Computed values

Task: estimate the DFT (r2SCAN) result for IrTaO4 (space group I41md).
Answer: unit cell volume (24 atoms) 272.4 Å³ and volume per atom 11.35 Å³

Q: What does WC give for cubic perovskite KSnI₃?
A: The unit cell volume is 235.9 Å³ and the number of atoms in the cell is 5.

Task: estimate the r2SCAN+rVV10 result for KSbO3 (space group Fd-3m).
Answer: unit cell volume 1146 Å³ and number of formula units Z 16

Task: estimate the r2SCAN0 result for orthorhombic Ca₃MgO₄ (space group Cmmm, No. 65).
Answer: unit cell volume 200.8 Å³ and number of atoms in the cell 16

Q: What does SevenNet-l3i5 (machine-learned potential) give for rhombohedral InGaScAlSe₆ (space group R3, No. 146)?
A: The unit cell volume (hexagonal axes) is 710.6 Å³, the number of formula units Z is 3 and the volume per atom is 23.69 Å³.

Q: What does DFT (r2SCAN) give for orthorhombic Ba₃Cr₃N₈ (space group Cmm2, No. 35)?
A: The unit cell volume is 469.3 Å³ and the number of formula units Z is 2.

Task: estimate the r2SCAN+rVV10 result for orthorhombic RbF (space group Amm2, No. 38).
Answer: unit cell volume 779.6 Å³ and number of atoms in the cell 40

Q: What does DFT (PBE) give for hexagonal RbNaTeO₃ (space group P6₃, No. 173)?
A: The unit cell volume (Z = 2) is 235.9 Å³.

Q: What does DFT (PBEsol) give for rhombohedral Fe₄CoAl₂ (space group R-3m, No. 166)?
A: The unit cell volume (hexagonal axes) is 235.2 Å³ and the number of formula units Z is 3.

Q: What does MACE-MPA-0 (machine-learned potential) give for Sb3Al3P2As4 (space group Cm)?
A: The unit cell volume (24 atoms) is 588.9 Å³.

Task: estimate the TM result for cubic Cr₃Pd (space group Pm-3n, No. 223).
Answer: unit cell volume 97.43 Å³ and number of atoms in the cell 8

Q: What does SevenNet-l3i5 (machine-learned potential) give for SrGaGe (space group P-6m2)?
A: The unit cell volume (Z = 1) is 76.74 Å³.